Ca5MgSe (R3m, No. 160) | r²SCAN | net magnetic moment 0.51 μB per formula unit